{"formula": "Ti-In-Al compound Ti4In3Al", "sg": "P4/mmm", "case": "(100) surface, top layer In (out of In3Al), then 4 Ti", "xc": "DFT (r2SCAN)", "workfunction [eV]": 3.95}
{"formula": "TiTa6W5", "sg": "Immm", "xc": "DFT (r2SCAN)", "N(EF) with SOC [per eV per atom]": 0.80, "cohesive energy per atom with spin-orbit coupling (SOC) [eV/atom]": 7.39}
{"formula": "C14 YMg2", "sg": "P63/mmc", "xc": "phonons alone in r²SCAN, at 300 K", "electronic mean free path ℓ at room temperature from r²SCAN, with any spin–orbit coupling correction included [nm]": 4.2, "phonon-limited electrical resistivity at room temperature [μΩ cm]": 41.65}
{"formula": "HfRu2P2 (hafnium ruthenium phosphide)", "sg": "I4/mmm", "xc": "rSCAN", "density of states within about 0.2 eV of the Fermi energy [states/eV per atom]": 0.334}
{"formula": "ZnCo2F6 (zinc cobalt fluoride)", "sg": "P-31m", "xc": "r²SCAN+U", "Vzz at the Zn nucleus [×10²¹ V/m²]": 0.70, "asymmetry parameter η of the Zn EFG tensor": 0.00, "absolute value of the nuclear quadrupole coupling constant of zinc [MHz]": 2.07, "highest Zn NQR frequency [MHz]": 0.620, "Vzz at the Co nucleus [×10²¹ V/m²]": 9.78, "asymmetry parameter η of the Co EFG tensor": 0.00}
{"formula": "MgCdZn2Te4 (magnesium cadmium zinc telluride)", "sg": "I-42m", "xc": "hybrid DFT (HSE06)", "optical permittivity ε_opt": 6.60, "refractive index (RI)": 2.57, "linear birefringence": 0.002, "reflectance R (hν < Eg)": 0.193, "electronic polarizability αe [Å³ per formula unit]": 38.5}
{"formula": "Ba2PaO4 (barium protactinium oxide)", "sg": "Pbam", "xc": "DFT (r2SCAN)", "remark": "without LO-TO splitting", "highest Γ-point phonon frequency [cm⁻¹]": 506}
{"formula": "2H-WS2", "sg": "P63/mmc", "case": "Sn on S's site", "xc": "DD-RSH-CAM", "photoluminescence linewidth at room temperature for recombination of a conduction-band electron with the defect in charge state 0 [eV]": 0.21}